We ran r2SCAN on Ba3Ni2P4 (#92) (no spin) and found that its energy of formation is -0.88 eV per atom. When La2ZnAs4 (#119) is calculated with r2SCAN, the energy of formation is -1.08 eV per atom. When YHfIn6 (#123) is calculated with r2SCAN, the energy of formation is -0.34 eV per atom. We ran r2SCAN+U on Ac3MnGa2O9 (#12) and found that its energy of formation is -3.02 eV per atom. We ran r2SCAN on BaAu4In2Al (#166) and found that its energy of formation is -0.47 eV per atom. When Th3Pt (#63) is calculated with r2SCAN, the energy of formation is -0.66 eV per atom. When Ba2CuBr6 (I4/mmm) is calculated with SevenNet-0 (machine-learned potential), the energy of formation is -1.65 eV per atom. When LaOsSbO6 (P312) is calculated with r2SCAN, the energy of formation is -2.07 eV per atom. When RbAgSeO4 (#173) is calculated with r2SCAN, the energy of formation is -1.02 eV per atom. When Hf14ZrTcO32 (#1) is calculated with r2SCAN, the energy of formation is -3.65 eV per atom. When Mo2Cu (#139) is calculated with TPSS, the energy of formation is 0.30 eV per atom. When SiAsTe3 (#160) is calculated with r2SCAN, the energy of formation is 0.07 eV per atom. We ran r2SCAN+rVV10 on Ba6Pd2Au (#12) and found that its energy of formation is -0.45 eV per atom. When K3Na2AlGe2S8 (P1) is calculated with r2SCAN, the energy of formation is -1.12 eV per atom. We ran r2SCAN on titania(B) (#12) and found that its energy of formation is -3.33 eV per atom. When TiO2 (phase not stated) is measured, the formation enthalpy is -918 kJ/mol (298 K). When La4Pt2Bi (#63) is calculated with r2SCAN+rVV10, the energy of formation is -1.06 eV per atom. When C15H15BrO3 (#4) is calculated with r2SCAN+rVV10, the energy of formation is -0.20 eV per atom. When Ca7Pt2Au2 (#44) is calculated with r2SCAN, the energy of formation is -0.77 eV per atom. We ran r2SCAN+rVV10 on ZrAs2Te (#6) and found that its energy of formation is -0.68 eV per atom. We ran N12 on MoAg (#166) and found that its energy of formation is 0.51 eV per atom. When Nb2BAs (#194) is calculated with r2SCAN+SOC, the energy of formation is -0.81 eV per atom. We ran PET-OMAD-S (machine-learned potential) on Au2Al3 (#164) and found that its energy of formation is -0.35 eV per atom. When Cd5SSeTe3 (#160) (R3m order with 7% unlike pairs) is calculated with r2SCAN, the energy of formation is -0.61 eV per atom. We ran r2SCAN on LaAgSbO (#129) and found that its energy of formation is -1.82 eV per atom. We ran r2SCAN on AgAuTeS3 (#11) and found that its energy of formation is -0.08 eV per atom. When BaSr3Ag2 (#12) is calculated with r2SCAN, the energy of formation is -0.19 eV per atom. We ran HSE06 on ScZrMo4 (#216) and found that its energy of formation is -0.04 eV per atom. We ran r2SCAN+rVV10 on In (indium) (#223) and found that its energy of formation is 0.05 eV per atom. We ran r2SCAN on MgAs2 (#98) and found that its energy of formation is -0.42 eV per atom. When Li4PuO4 (C2/m) is calculated with r2SCAN, the energy of formation is -2.42 eV per atom. When Pd5AuCu2 (#139) is calculated with r2SCAN, the energy of formation is -0.08 eV per atom. When Mg2Fe3O8 (#12) is calculated with r2SCAN+U, the energy of formation is -1.78 eV per atom.